Task: estimate the r2SCAN+rVV10 result for C₂₁H₁₄N₂O (space group P2₁, monoclinic).
Answer: V/N 9.8 Å³ per atom